Calculations on Zr2PdAl3 (P63/mmc) with DFT (PBEsol) yield a volume of the unit cell of 203.4 Å³ and a number of formula units Z of 2.
With r2SCAN+rVV10, we obtain for PtOF2 (Pbcn) a volume of the unit cell of 389.4 Å³ and a number of atoms in the cell of 32.
Calculations on PbTi2W (P4/nmm) with DFT (PBEsol) yield a volume of the unit cell (8 atoms) of 153.9 Å³.
Calculations on diamond-cubic Ge with MS2 yield a volume of the unit cell (8 atoms) of 180.5 Å³.